First-principles data

HSE06 run on orthorhombic lanthanum orthoborate [Pnma, #62] finished: enthalpy of formation = -3.22 eV per atom
SevenNet-0 (machine-learned potential) run on Ag2InF5 [Cmcm] finished: enthalpy of formation = -1.73 eV per atom
GGA-PBEsol run on monoclinic Ca₃Cd₂AsP₃ [Cm, #8] finished: enthalpy of formation = -0.80 eV per atom
r²SCAN run on monoclinic CuPuSnS₃ [P2₁/m, #11] finished: enthalpy of formation = -1.09 eV per atom
r2SCAN+U run on orthorhombic SrFe₂O₅ [Pbam, #55] finished: enthalpy of formation = -1.79 eV per atom
HSE06 run on BaZnP2Se6 [P312] finished: enthalpy of formation = -0.70 eV per atom
r²SCAN run on Y2Ni17 [R-3m] finished: enthalpy of formation = -0.17 eV per atom
r²SCAN run on tetragonal CaLa₂MgIr [P4/mmm, #123] finished: enthalpy of formation = -0.36 eV per atom
mBEEF run on rhombohedral ordered Mo₀.₅W₀.₅Ru₃Ge₄ [R3, #146] (remark: doubtful: it includes the strain energy of another functional's geometry) finished: enthalpy of formation = -0.24 eV per atom
GGA-PBEsol run on triclinic ZnGaAlSeTe₃ [P1, #1] finished: enthalpy of formation = -0.44 eV per atom
r2SCAN+D4 run on Ga3Al2N2As3 [R3m] (remark: doubtful: it includes the strain energy of another functional's geometry) finished: enthalpy of formation = -0.31 eV per atom
r²SCAN run on TlPu3F10 [C2/m] finished: enthalpy of formation = -3.81 eV per atom